DFT results

We ran time-dependent LDA on tetragonal Li2MgSiS4 (I-42m) and found that its energy of the dominant peak in the electron energy-loss spectrum from time-dependent DFT is 17.8 eV.

When tetragonal Ru2Be (I4/mmm) is calculated with time-dependent LDA, the energy of the dominant peak in the electron energy-loss spectrum from time-dependent DFT is 28.6 eV.

When tetragonal TcIr3PtBe3 (P4mm) is calculated with time-dependent r²SCAN, the energy of the dominant peak in the electron energy-loss spectrum from time-dependent DFT is 28.5 eV.

When tetragonal TcIrPtBe (P4mm) is calculated with time-dependent r²SCAN, the energy of the dominant peak in the electron energy-loss spectrum from time-dependent DFT is 29.4 eV.